[r²SCAN] PdSe (space group P4_2/mmc): volume of the conventional unit cell (Z = 2) = 87.50 Å³
[r²SCAN] IrFeCaGe2 (space group C2): volume of the conventional unit cell (30 atoms) = 528.4 Å³
[DFT-LDA] Cd2CaCs2S4 (space group C2/m): volume of the conventional unit cell = 473.2 Å³, number of formula units Z = 2
[HSE] Ti19Zn10O48 (space group P1): volume of the conventional unit cell (77 atoms) = 880.1 Å³
[GGA-PBE] Mg7Si2Te3 (space group Imm2): volume of the conventional unit cell = 679.9 Å³, number of formula units Z = 2
[SevenNet-l3i5 (machine-learned potential)] HgCdTe2 (space group P3m1): volume of the conventional unit cell = 147.1 Å³, number of atoms in the cell = 4
[r²SCAN] Fe4Ge3 (space group P-4m2): volume of the conventional unit cell (77 atoms) = 1117 Å³
[PET-OMAD-S (machine-learned potential)] In4SiS3 (space group Cmmm): volume of the conventional unit cell = 342.3 Å³, number of atoms in the cell = 16
[r²SCAN] AgTi6Sb2 (space group P-62m): volume of the conventional unit cell (9 atoms) = 165.3 Å³, volume per atom = 18.37 Å³
[HSE] K2SO4 (space group P63mc): volume of the conventional unit cell = 246.4 Å³, number of atoms in the cell = 14
[r²SCAN] Ga23Ge2As23 (space group P3m1): volume of the conventional unit cell = 1096 Å³, number of atoms in the cell = 48
[r²SCAN+rVV10] Ga2S3 (space group C2/m): volume of the conventional unit cell (Z = 4) = 449.6 Å³
[GGA-PBE] HfSi (space group Cmmm): volume of the conventional unit cell = 70.70 Å³, number of formula units Z = 2, volume per atom = 17.68 Å³
[r²SCAN] Zr2TiC3 (space group P-3m1): volume of the conventional unit cell = 72.66 Å³, number of formula units Z = 1
[rev-vdW-DF2] Bi4S2TeSeCl4 (space group Cm): volume of the conventional unit cell (Z = 2) = 714.3 Å³
[GGA-PBE] AgCoV (space group Imm2) (remark: doubtful): volume of the conventional unit cell (6 atoms) = 83.68 Å³